Computed values

With r²SCAN+rVV10, we obtain for melt-quenched amorphous La0.56Al0.44O0.91N0.39 (remark: a learned potential made the glass) a density of 5.27 g/cm³. With r2SCAN, we obtain for Na5Ni5Al8O24 (Amm2) a density of 3.85 g/cm³, an energy above the lowest-energy combination of other phases of 98 meV atom⁻¹, an E_coh of 5.18 eV per atom and a DOS at EF of 0.20 per eV per atom. Calculations on ScTa4C4 (I4/m) with r2SCAN yield a density of 12.03 g/cm³, an energy above the lowest-energy combination of other phases of 0 meV atom⁻¹, an E_coh of 8.15 eV per atom and a DOS at EF of 0.18 per eV per atom. With r²SCAN+rVV10, we obtain for Ba3Zn2As4 (C2/m) a density of 5.62 g/cm³, an energy above the lowest-energy combination of other phases of 3 meV atom⁻¹, an E_coh of 3.54 eV per atom and a DOS at EF of 0.09 per eV per atom. Calculations on Sr16Au2Zr3Ti11O48 (P1) with r²SCANh yield a density of 5.61 g/cm³. Calculations on Mg2Cd4S3Se3 (Cm) with HSE06 yield a density of 5.530 g/cm³, an average distance from each atom to its closest neighbor of 2.694 angstrom, a cell parameter a of 20.21 angstrom, a length of lattice vector b of 3.888 angstrom, a lattice constant c of 6.736 angstrom and a β (conventional cell) of 109.4 deg. With r2SCAN, we obtain for BaMn2Cu3GeAs2 (P4mm) a density of 6.71 g/cm³, an energy above the lowest-energy combination of other phases of 113 meV atom⁻¹, an E_coh of 3.75 eV per atom and a DOS at EF of 0.37 per eV per atom. With r²SCAN+rVV10, we obtain for melt-quenched amorphous GeO2/SiO2-doped ZnO (13 mol% GeO2 and 10 mol% SiO2) (remark: a learned potential made the glass) a density of 5.12 g/cm³. Calculations on PaSnGe (Cmcm) with r2SCAN yield a density of 9.82 g/cm³, an energy above the lowest-energy combination of other phases of 18 meV atom⁻¹, an E_coh of 4.89 eV per atom and a DOS at EF of 0.71 per eV per atom. With r²SCAN+rVV10, we obtain for amorphous Ge50Se25Te25 (remark: a learned potential made the glass) a density of 5.19 g/cm³. Calculations on Sc3Te4 (R3m) with r²SCAN+rVV10 yield a density of 5.33 g/cm³, an energy above the lowest-energy combination of other phases of 84 meV atom⁻¹, an E_coh of 4.61 eV per atom and a DOS at EF of 0.34 per eV per atom. With r2SCAN, we obtain for BaGa2GeTe5 (P-1) a density of 4.95 g/cm³, an energy above the lowest-energy combination of other phases of 48 meV atom⁻¹ and an E_coh of 3.26 eV per atom. Calculations on CaIr2O5 (Cmc21) with r2SCAN yield a density of 9.16 g/cm³, an energy above the lowest-energy combination of other phases of 43 meV atom⁻¹, an E_coh of 5.32 eV per atom and a DOS at EF of 0.33 per eV per atom. With HSE06+D3, we obtain for KHgCdGaPo4 (I-4) a density of 7.73 g/cm³ and an energy above the lowest-energy combination of other phases of 113 meV atom⁻¹. Calculations on Fe3Sn7 (Im-3m) (no spin) with r2SCAN yield a density of 8.60 g/cm³, an E_coh of 3.36 eV per atom and a DOS at EF of 0.893 per eV per atom. Calculations on LaTh4GaAs4 (I4/m) with r²SCAN+rVV10 yield a density of 8.62 g/cm³, an energy above the lowest-energy combination of other phases of 47 meV atom⁻¹, an E_coh of 5.88 eV per atom and a DOS at EF of 0.44 per eV per atom. Calculations on Ir2MoO6 (P42/mnm) with r2SCAN yield a density of 9.78 g/cm³, an energy above the lowest-energy combination of other phases of 62 meV atom⁻¹, an E_coh of 5.41 eV per atom and a DOS at EF of 0.19 per eV per atom. Calculations on amorphous Sn69In31 oxide with r²SCAN+rVV10 (remark: a learned potential made the glass) yield a density of 6.667 g/cm³, a Young's modulus of elasticity of 125 GPa, an average cation coordination number of 5.84, a mean nearest-neighbour bond distance of 2.095 angstrom and a formation energy of -1.76 eV per atom. Calculations on Ti2PbN (R-3m) with r2SCAN yield a density of 8.585 g/cm³, an average distance from each atom to its closest neighbor of 2.342 angstrom, a cell parameter a of 3.225 angstrom, a lattice constant c of 20.41 angstrom and a ⟨dNN⟩ (Pb site, 12-fold coordination) of 3.140 angstrom. Calculations on CdAl2SiAs4 (I-4) with r2SCAN yield a density of 4.39 g/cm³ and an E_coh of 3.43 eV per atom. With r²SCANh, we obtain for Ag24Sb7SiS32 (Cm) a density of 4.89 g/cm³ and an energy above the lowest-energy combination of other phases of 12 meV atom⁻¹. Calculations on melt-quenched amorphous In0.58Sn0.27Ga0.15O1.635 with r²SCAN+rVV10 (remark: a learned potential made the glass) yield a density of 6.629 g/cm³, a Young's modulus of elasticity of 116.966 GPa, an average cation coordination number of 5.617, a mean nearest-neighbour bond distance of 2.101 angstrom and a formation energy of -1.808 eV per atom. Calculations on Na4SiO4 (P-1) with r2SCAN yield a density of 2.69 g/cm³, an energy above the lowest-energy combination of other phases of -71 meV atom⁻¹ and an E_coh of 4.54 eV per atom. Measurements on it find a density of 2.5 g/cm³. With HSE06+D3, we obtain for COTe (R3m) a density of 2.851 g/cm³, an average distance from each atom to its closest neighbor of 1.413 angstrom, a cell parameter a of 7.055 angstrom, a lattice constant c of 6.308 angstrom and a first-shell ⟨d⟩ at the Te site of 1.926 angstrom.